Simulation summary

tetragonal WGeTi [I4mm, no. 107] was studied in r2SCAN, where its lowest Γ-point phonon frequency excluding acoustic modes (imaginary reported as negative) equals 173.7 1/cm.

TiTa2NbN4 [I-4m2] was studied in PET-OMAD-S (machine-learned potential), where its lowest Γ-point phonon frequency excluding acoustic modes (imaginary reported as negative) equals -226.4 1/cm.

Within PBEsol, cubic PtNa2H6 [Fm-3m, no. 225] is found to have a lowest Γ-point phonon frequency excluding acoustic modes (imaginary reported as negative) of 139.7 1/cm, a mean electronic dielectric constant ε∞ of 3.424, a long-wavelength index of refraction (isotropic average) of 1.850 and a birefringence (ne − no) of 0.000.

Within PBE, KAlTi2O6 [P4/mmm] is found to have a lowest Γ-point phonon frequency excluding acoustic modes (imaginary reported as negative) of -335.4 1/cm.

rhombohedral TiHfC [R3m, no. 160] was studied in PET-MAD-S 1.6 (machine-learned potential), where its lowest Γ-point phonon frequency excluding acoustic modes (imaginary reported as negative) equals 183.4 1/cm.

Within PBEsol, half-Heusler ZnLiAs [F-43m, no. 216] is found to have a lowest Γ-point phonon frequency excluding acoustic modes (imaginary reported as negative) of 182.9 1/cm, an average lattice thermal conductivity at 300 K of 6.594 W/m-K and a lattice thermal conductivity (κxx + κyy + κzz)/3 at 300 K with one isotope per element of 6.761 W/m-K.

trigonal AlCu2Ag [P-3m1, no. 164] was studied in EAM (force field), where its lowest Γ-point phonon frequency excluding acoustic modes (imaginary reported as negative) equals 58.94 1/cm.

Within EAM (force field), cubic TaW7 [Pm-3, no. 200] is found to have a lowest Γ-point phonon frequency excluding acoustic modes (imaginary reported as negative) of 107.2 1/cm.

Within PBEsol, wurtzite GaN (-0.8% (11-20) biaxial strain) is found to have a lowest Γ-point phonon frequency excluding acoustic modes (imaginary reported as negative) of 134.9 1/cm, a mean electronic dielectric constant ε∞ of 5.790 and a long-wavelength index of refraction (isotropic average) of 2.406. In the lab, unstrained GaN (P63mc) shows an electronic permittivity of 5.2 and a refractive index of 2.33.

rhombohedral MoS2 (pressurized to 4 GPa) was studied in PET-MAD-S 1.6+D3(BJ) (machine-learned potential), where its lowest Γ-point phonon frequency excluding acoustic modes (imaginary reported as negative) equals 274.3 1/cm.

Within PET-OMAD-S (machine-learned potential), BeH2 [P3121] is found to have a lowest Γ-point phonon frequency excluding acoustic modes (imaginary reported as negative) of 253.3 1/cm.

Within PBEsol, AgCs2SbCl6 double perovskite is found to have a lowest Γ-point phonon frequency excluding acoustic modes (imaginary reported as negative) of 18.58 1/cm.